Calculated properties

r2SCAN+rVV10 with HSE06 band edges gives tetragonal TeO2(100) with a monoclinic CuNbO3(021) overlayer, fit 2 a valence offset (film less substrate) of 1.15 eV and a conduction offset (film less substrate) of -0.737 eV.